Mn2TeSe in P3m1 | DFT (PBEsol) | unit-cell volume (8 atoms) 219.7 Å³
LuOsH6 in R-3m | SCAN+rVV10 | volume of the unit cell (hexagonal axes, 24 atoms) 188.7 Å³ | volume per atom 7.862 Å³
Fe3Co4Ni5 in #47 | EAM (force field) | conventional cell volume (Z = 1) 134.0 Å³
Sc2SbBi in P63/mmc | HSE06 hybrid DFT | cell volume 210.7 Å³ | number of formula units Z 2 | volume per atom 26.33 Å³